monoclinic Bi1 Cl6 Cr1 [C2]; r2SCAN+rVV10; formation energy -1.38 eV per atom
orthorhombic Cu1 Mg6 Pd5 [Immm]; r2SCAN meta-GGA; formation energy -0.61 eV per atom
monoclinic C2 Hf3 Zr1 [Pm]; SevenNet-l3i5 (machine-learned potential); formation energy -0.73 eV per atom
tetragonal Fe16 O32 Ti7 [P-4]; r2SCAN+U; formation energy -2.16 eV per atom
hexagonal MnPtGa [P63/mmc]; r2SCAN meta-GGA; formation energy -0.66 eV per atom
monoclinic Br2 Cl4 K1 Mg1 Sb1 [C2]; DFT (PBEsol); formation energy -1.45 eV per atom
tetragonal Al1 Cu1 Ge1 Te4 [I-4]; r2SCAN meta-GGA; formation energy -0.27 eV per atom
tetragonal Mg1 Pt2 Sc1 Sr1 [I-4m2]; r2SCAN+rVV10 (remark: doubtful: it includes the strain energy of another functional's geometry); formation energy -0.96 eV per atom
orthorhombic B4 Cr5 [Immm]; r2SCAN meta-GGA; formation energy -0.33 eV per atom
3R-Nb2CS2; r2SCAN+rVV10; formation energy -1.05 eV per atom
tetragonal Au2 Bi1 Sr2 [P4/mbm]; r2SCAN+rVV10; formation energy -0.80 eV per atom
orthorhombic Fe2 Sb1 Y6 [Immm]; r2SCAN meta-GGA; formation energy -0.24 eV per atom
tetragonal Br1 Cs1 F1 [I4/mmm]; r2SCAN+rVV10; formation energy -2.00 eV per atom
NbVAu8 [Cmmm]; DFT-LDA (remark: doubtful: it includes the strain energy of another functional's geometry); formation energy -0.03 eV per atom
otavite (CdCO3) [R-3c]; revPBE+D3; formation energy -1.31 eV per atom [expt.: formation enthalpy -750.6 kJ/mol]
triclinic F11 H2 K1 Ti2 [P-1]; r2SCAN meta-GGA; formation energy -3.13 eV per atom
LaSCl [Pnma]; r2SCAN meta-GGA; formation energy -2.62 eV per atom
tetragonal Ba7 Bi3 S2 [I4/mmm]; r2SCAN meta-GGA; formation energy -1.43 eV per atom
tetragonal Ba1 Mn2 P2 [I4/mmm]; BEEF-vdW; formation energy -0.86 eV per atom
rhombohedral As1 Hf2 Te2 [R-3m]; DFT (PBEsol); formation energy -0.93 eV per atom
monoclinic Lu2 O5 Zr1 [C2/c]; r2SCAN meta-GGA; formation energy -3.77 eV per atom
Pr2O2(CN2) [P-3m1]; r2SCAN meta-GGA; formation energy -2.23 eV per atom
tetragonal Co1 Pb1 Sn1 [P4/nbm], (2,2) superlattice; HSE06 hybrid DFT (remark: doubtful: it includes the strain energy of another functional's geometry); formation energy 0.37 eV per atom
rhombohedral Br6 Cr1 Cu2 [R-3]; DFT (PBEsol) (remark: doubtful: it includes the strain energy of another functional's geometry); formation energy -0.67 eV per atom
trigonal Ca1 Mg2 Se3 [P-3m1]; MACE-MPA-0+D3(BJ) (machine-learned potential); formation energy -1.58 eV per atom
tetragonal Cu2 Ga1 Sb1 Se4 [I-42m]; DFT-LDA; formation energy -0.22 eV per atom
orthorhombic Li2 Lu3 Na1 Rh3 Sb3 [Imm2]; r2SCAN meta-GGA; formation energy -0.81 eV per atom
orthorhombic Bi1 Cl3 [Pnma], spin polarisation off; r2SCAN+rVV10; formation energy -1.22 eV per atom [expt.: Bi1 Cl3 (phase not stated): formation enthalpy -379.1 kJ/mol (298 K)]
orthorhombic Co1 Mg4 [Ibam]; WC (remark: doubtful: it includes the strain energy of another functional's geometry); formation energy 0.06 eV per atom
monoclinic Mn1 O9 Sr3 Tc2 [C2/c]; r2SCAN+U; formation energy -2.52 eV per atom
CdZnO2 [P-4m2]; DFT-LDA; formation energy -1.34 eV per atom
triclinic Br4 Na1 V1 [P-1]; r2SCAN+U+rVV10; formation energy -1.26 eV per atom